1. Ti(CO3)2 [Pa-3, cubic]: r2SCAN+rVV10 total magnetic moment per atom 0.00 μB per atom
2. CaZrMn4Si4 [P4/mmm, tetragonal]: LDA average DOS within approximately ±0.4 eV of the Fermi level 0.562 states/eV per atom, maximum local spin moment 2.120 Bohr magnetons
3. C4H10CaN2O10 [C2/c], holes: r2SCAN + SOC (remark: The holes are so heavy that they may hop rather than move in bands, which the calculation assumes) thermoelectric power at 300 K and a carrier density of 1e+18 cm⁻³ 731 μV K⁻¹, thermoelectric power at 300 K and a carrier density of 1e+19 cm⁻³ 533 μV K⁻¹, thermoelectric power at 300 K and a carrier density of 1e+20 cm⁻³ 334 μV K⁻¹, thermoelectric power at 300 K and a carrier density of 1e+21 cm⁻³ 135 μV K⁻¹
4. SmSI [R-3m, rhombohedral]: r2SCAN+rVV10 average Bader volume of Sm 18.6 Å3, average Bader volume of S 28.8 Å3, average Bader volume of I 50.1 Å3